Na₂SrP₄O₁₂ (P4/nbm, #125) | r2SCAN shifted to the HSE06 gap | onset of direct absorption at 1 per μm 7.97 eV | calculated onset above band gap 0.52 eV | onset of direct absorption at 10 per μm 9.33 eV | direct absorption at 589 nm 0.00 per μm | efficiency of an ideal solar cell 0.5 μm thick by direct absorption 0.0 %
Mg₂InTaN₄ (I4̄2m, #121) | r2SCAN shifted to the HSE06 gap | onset of direct absorption at 1 per μm 3.78 eV | calculated onset above band gap 0.62 eV | onset of direct absorption at 10 per μm 4.32 eV | direct absorption at 589 nm 0.00 per μm | efficiency of an ideal solar cell 0.5 μm thick by direct absorption 0.3 %
Cu₂TiF₈ (C2/m, #12) | r2SCAN shifted to the HSE06 gap | onset of direct absorption at 1 per μm 4.23 eV | calculated onset above band gap 0.13 eV | onset of direct absorption at 10 per μm 4.33 eV | direct absorption at 589 nm 0.00 per μm | efficiency of an ideal solar cell 0.5 μm thick by direct absorption 0.0 %
FeSO₄·2H₂O (Pccn, #56) | r2SCAN+U shifted to the HSE06 gap | onset of direct absorption at 1 per μm 5.59 eV | calculated onset above band gap 1.32 eV | onset of direct absorption at 10 per μm 6.49 eV | direct absorption at 589 nm 0.00 per μm | efficiency of an ideal solar cell 0.5 μm thick by direct absorption 0.0 %
BaTe₄O₉ (C2/c, #15) | r2SCAN shifted to the HSE06 gap | onset of direct absorption at 1 per μm 4.41 eV | calculated onset above band gap 0.12 eV | onset of direct absorption at 10 per μm 4.91 eV | direct absorption at 589 nm 0.00 per μm | efficiency of an ideal solar cell 0.5 μm thick by direct absorption 0.0 %
CaHf15O31 (P1) | r2SCAN shifted to the HSE06 gap | onset of direct absorption at 1 per μm 5.24 eV | calculated onset above band gap 0.33 eV | onset of direct absorption at 10 per μm 6.45 eV | direct absorption at 589 nm 0.00 per μm | efficiency of an ideal solar cell 0.5 μm thick by direct absorption 0.0 %
C₃₅H₃₀BrFN₄O₄ (P1, #1) | r2SCAN+rVV10 shifted to the HSE06 gap | onset of direct absorption at 1 per μm 3.25 eV | calculated onset above band gap 0.00 eV | onset of direct absorption at 10 per μm 3.31 eV | direct absorption at 589 nm 0.00 per μm | efficiency of an ideal solar cell 0.5 μm thick by direct absorption 2.1 %
CaAl4O7 (Pmn21) | r2SCAN shifted to the HSE06 gap | onset of direct absorption at 1 per μm 5.98 eV | calculated onset above band gap 0.40 eV | onset of direct absorption at 10 per μm 6.92 eV | direct absorption at 589 nm 0.00 per μm | efficiency of an ideal solar cell 0.5 μm thick by direct absorption 0.0 %
zavaritskite (bismuthyl fluoride) | r2SCAN shifted to the HSE06 gap | onset of direct absorption at 1 per μm 4.63 eV | calculated onset above band gap 0.80 eV | onset of direct absorption at 10 per μm 5.14 eV | direct absorption at 589 nm 0.00 per μm | efficiency of an ideal solar cell 0.5 μm thick by direct absorption 0.0 %
Na₂Y₃(TeO₃)₄Cl₃ (C2/c, #15) | r2SCAN shifted to the HSE06 gap | onset of direct absorption at 1 per μm 4.77 eV | calculated onset above band gap 0.08 eV | onset of direct absorption at 10 per μm 4.84 eV | direct absorption at 589 nm 0.00 per μm | efficiency of an ideal solar cell 0.5 μm thick by direct absorption 0.0 %
Na₂Y₃AgSe₆ (C2/m, #12) | r2SCAN+rVV10 shifted to the HSE06 gap | onset of direct absorption at 1 per μm 3.14 eV | calculated onset above band gap 0.56 eV | onset of direct absorption at 10 per μm 3.59 eV | direct absorption at 589 nm 0.00 per μm | efficiency of an ideal solar cell 0.5 μm thick by direct absorption 2.9 %
LiCa3FeO6 (R-3c) | r2SCAN+U shifted to the HSE06 gap | onset of direct absorption at 1 per μm 2.93 eV | calculated onset above band gap 0.15 eV | onset of direct absorption at 10 per μm 3.15 eV | direct absorption at 589 nm 0.00 per μm | efficiency of an ideal solar cell 0.5 μm thick by direct absorption 5.2 %
C7H5NO5Pb (P21/c) | r2SCAN+rVV10 shifted to the HSE06 gap | onset of direct absorption at 1 per μm 3.92 eV | calculated onset above band gap 0.23 eV | onset of direct absorption at 10 per μm 4.10 eV | direct absorption at 589 nm 0.00 per μm | efficiency of an ideal solar cell 0.5 μm thick by direct absorption 0.1 %
magnesium sulphite (Pnma, #62) | r2SCAN shifted to the HSE06 gap | onset of direct absorption at 1 per μm 7.12 eV | calculated onset above band gap 0.47 eV | onset of direct absorption at 10 per μm 7.41 eV | direct absorption at 589 nm 0.00 per μm | efficiency of an ideal solar cell 0.5 μm thick by direct absorption 0.0 %
Ag2HfF6 (P-62m) | r2SCAN shifted to the HSE06 gap | onset of direct absorption at 1 per μm 5.51 eV | calculated onset above band gap 0.95 eV | onset of direct absorption at 10 per μm 7.06 eV | direct absorption at 589 nm 0.00 per μm | efficiency of an ideal solar cell 0.5 μm thick by direct absorption 0.0 %
tetragonal sodium tetrathiophosphate | r2SCAN shifted to the HSE06 gap | onset of direct absorption at 1 per μm 4.41 eV | calculated onset above band gap 1.03 eV | onset of direct absorption at 10 per μm 5.23 eV | direct absorption at 589 nm 0.00 per μm | efficiency of an ideal solar cell 0.5 μm thick by direct absorption 0.0 %
Cu₄(NH₃)(CN₂)₂ (P6₃mc, #186) | r2SCAN shifted to the HSE06 gap | onset of direct absorption at 1 per μm 3.14 eV | calculated onset above band gap 0.03 eV | onset of direct absorption at 10 per μm 3.35 eV | direct absorption at 589 nm 0.00 per μm | efficiency of an ideal solar cell 0.5 μm thick by direct absorption 3.1 %
ZnN₄H₈Cl₂ (C2/m, #12) | r2SCAN+rVV10 shifted to the HSE06 gap | onset of direct absorption at 1 per μm 6.78 eV | calculated onset above band gap 0.40 eV | onset of direct absorption at 10 per μm 7.22 eV | direct absorption at 589 nm 0.00 per μm | efficiency of an ideal solar cell 0.5 μm thick by direct absorption 0.0 %
K₂NiNp₃O₁₂ (C2/m, #12) | r2SCAN shifted to the HSE06 gap | onset of direct absorption at 1 per μm 2.82 eV | calculated onset above band gap 0.11 eV | onset of direct absorption at 10 per μm 4.02 eV | direct absorption at 589 nm 0.00 per μm | efficiency of an ideal solar cell 0.5 μm thick by direct absorption 2.8 %
CsTlAg₂Cl₄ (I222, #23) | r2SCAN+rVV10 shifted to the HSE06 gap | onset of direct absorption at 1 per μm 4.05 eV | calculated onset above band gap 0.71 eV | onset of direct absorption at 10 per μm 4.59 eV | direct absorption at 589 nm 0.00 per μm | efficiency of an ideal solar cell 0.5 μm thick by direct absorption 0.0 %
Rb₂SrI₃Br (Immm, #71) | r2SCAN shifted to the HSE06 gap+SOC | onset of direct absorption at 1 per μm 4.46 eV | calculated onset above band gap 0.09 eV | onset of direct absorption at 10 per μm 5.30 eV | direct absorption at 589 nm 0.00 per μm | efficiency of an ideal solar cell 0.5 μm thick by direct absorption 0.0 %
CsNi(CN)₂Br (I4/mmm, #139) | r2SCAN shifted to the HSE06 gap | onset of direct absorption at 1 per μm 3.86 eV | calculated onset above band gap 0.23 eV | onset of direct absorption at 10 per μm 3.86 eV | direct absorption at 589 nm 0.00 per μm | efficiency of an ideal solar cell 0.5 μm thick by direct absorption 0.1 %
C₂₈H₂₂CuN₈O₆ (P1̄, #2) | r2SCAN+rVV10 shifted to the HSE06 gap | onset of direct absorption at 1 per μm 4.38 eV | calculated onset above band gap 1.15 eV | onset of direct absorption at 10 per μm 4.62 eV | direct absorption at 589 nm 0.00 per μm | efficiency of an ideal solar cell 0.5 μm thick by direct absorption 0.6 %
hafnium(IV) oxide (Pbcn, #60) | r2SCAN shifted to the HSE06 gap | onset of direct absorption at 1 per μm 6.38 eV | calculated onset above band gap 0.46 eV | onset of direct absorption at 10 per μm 6.73 eV | direct absorption at 589 nm 0.00 per μm | efficiency of an ideal solar cell 0.5 μm thick by direct absorption 0.0 %
RbZnPuF₆ (Imma, #74) | r2SCAN shifted to the HSE06 gap | onset of direct absorption at 1 per μm 3.95 eV | calculated onset above band gap 0.01 eV | direct absorption at 589 nm 0.00 per μm | efficiency of an ideal solar cell 0.5 μm thick by direct absorption 0.0 %
C₁₆H₆O₁₀Ti₂ (I4₁22, #98) | r2SCAN+rVV10 shifted to the HSE06 gap | onset of direct absorption at 1 per μm 3.44 eV | calculated onset above band gap 0.01 eV | onset of direct absorption at 10 per μm 4.11 eV | direct absorption at 589 nm 0.00 per μm | efficiency of an ideal solar cell 0.5 μm thick by direct absorption 0.9 %
KSrMnBr₅ (C2/c, #15) | r2SCAN+U+rVV10 shifted to the HSE06 gap | onset of direct absorption at 1 per μm 5.08 eV | calculated onset above band gap 0.11 eV | onset of direct absorption at 10 per μm 5.87 eV | direct absorption at 589 nm 0.00 per μm | efficiency of an ideal solar cell 0.5 μm thick by direct absorption 0.0 %
iron dibromide (Ibam, #72) | r2SCAN+U+rVV10 shifted to the HSE06 gap | onset of direct absorption at 1 per μm 3.75 eV | calculated onset above band gap 0.22 eV | onset of direct absorption at 10 per μm 4.42 eV | direct absorption at 589 nm 0.00 per μm | efficiency of an ideal solar cell 0.5 μm thick by direct absorption 0.5 %
1:2 ordered perovskite barium nickel niobate | r2SCAN+U shifted to the HSE06 gap | onset of direct absorption at 1 per μm 4.61 eV | calculated onset above band gap 0.29 eV | onset of direct absorption at 10 per μm 4.84 eV | direct absorption at 589 nm 0.00 per μm | efficiency of an ideal solar cell 0.5 μm thick by direct absorption 0.0 %
Hf(AsO4)F (C2/m) | r2SCAN shifted to the HSE06 gap | onset of direct absorption at 1 per μm 6.98 eV | calculated onset above band gap 0.18 eV | onset of direct absorption at 10 per μm 7.36 eV | direct absorption at 589 nm 0.00 per μm | efficiency of an ideal solar cell 0.5 μm thick by direct absorption 0.0 %
magnetoplumbite-type lead hexaaluminate | r2SCAN shifted to the HSE06 gap+SOC | onset of direct absorption at 1 per μm 5.25 eV | calculated onset above band gap 0.11 eV | onset of direct absorption at 10 per μm 5.25 eV | direct absorption at 589 nm 0.00 per μm | efficiency of an ideal solar cell 0.5 μm thick by direct absorption 0.0 %
Ca₂MnSnCl₈ (P2/m, #10) | r2SCAN+U+rVV10 shifted to the HSE06 gap | onset of direct absorption at 1 per μm 4.41 eV | calculated onset above band gap 0.26 eV | onset of direct absorption at 10 per μm 4.58 eV | direct absorption at 589 nm 0.00 per μm | efficiency of an ideal solar cell 0.5 μm thick by direct absorption 0.0 %